DFT results

* BiS$_{3}$ (#160): DFT (PBEsol) cell volume V (hexagonal axes, Z = 3) 292.7 Å³, volume per atom 24.39 Å³
* Sr2NbPbO6 (P4/mmm): MACE-MPA-0 (machine-learned potential) cell volume V 153.9 Å³, number of formula units Z 1
* Ca2W2Si2C (I4/mmm): r2SCAN meta-GGA cell volume V (14 atoms) 261.1 Å³, volume per atom 18.65 Å³
* YGe2TaO8 (I-4m2): DFT (PBEsol) cell volume V 286.3 Å³, number of atoms in the cell 24, volume per atom 11.93 Å³
* C40 vanadium disilicide (#180): DFT (PBEsol) cell volume V 112.0 Å³, number of formula units Z 3
* Mg$_{4}$Te$_{3}$Se (#25): LAK cell volume V 259.5 Å³, number of atoms in the cell 8
* GaB$_{3}$Sb$_{4}$ (#215): MACE-MPA-0 (machine-learned potential) cell volume V 166.5 Å³, number of atoms in the cell 8, volume per atom 20.81 Å³
* Zn$_{2}$SnSiN$_{4}$ (#7): r2SCAN+rVV10 cell volume V 187.2 Å³, number of formula units Z 2
* cesium bromide (#194): DFT (PBEsol) cell volume V (Z = 2) 185.7 Å³, volume per atom 46.42 Å³
* Fe$_{8}$Ga$_{2}$Si (#12): r2SCAN meta-GGA cell volume V 265.8 Å³, number of formula units Z 2
* Ta$_{3}$As$_{5}$ (#123): PET-OMAD-S (machine-learned potential) cell volume V (8 atoms) 133.0 Å³
* Hf$_{3}$GeO$_{8}$ (#47): rev-vdW-DF2 cell volume V 141.4 Å³, number of atoms in the cell 12
* CsPbSbBr6 (P312): r2SCAN meta-GGA cell volume V (Z = 1) 398.9 Å³, volume per atom 44.32 Å³
* VWMoSe$_{6}$ (#156): rVV10 cell volume V 190.7 Å³, number of formula units Z 1, volume per atom 21.19 Å³
* BeZr$_{6}$Cl$_{12}$ (#148): r2SCAN+rVV10 cell volume V (hexagonal axes, Z = 3) 1323 Å³, volume per atom 23.21 Å³
* BaCdSn (#194): PET-OMAD-S (machine-learned potential) cell volume V 195.1 Å³, number of atoms in the cell 6
* NiCuAl2 (I-4m2): EAM (force field) (remark: doubtful: it relaxed to a cell whose proportions differ from the given one's by over 8%) cell volume V (8 atoms) 114.7 Å³, volume per atom 14.34 Å³
* Nb$_{3}$VMo$_{2}$Al$_{2}$ (#5): BEEF-vdW cell volume V (16 atoms) 259.9 Å³
* CoSbS (P213): r2SCAN meta-GGA cell volume V (Z = 4) 198.5 Å³
* MnFe$_{2}$Ni$_{9}$ (#123): PET-OMat-S (machine-learned potential) cell volume V 133.3 Å³, number of atoms in the cell 12
* ZrMn4Al8 (I4/mmm): r2SCAN meta-GGA cell volume V (26 atoms) 388.2 Å³
* magnesium tantalate (#136): PET-OMat-S (machine-learned potential) cell volume V (18 atoms) 211.2 Å³
* Sr$_{4}$Fe$_{4}$O$_{11}$ (#139): r2SCAN+U cell volume V (38 atoms) 467.8 Å³
* ReCuAl$_{2}$ (#119): r2SCAN meta-GGA cell volume V (8 atoms) 108.0 Å³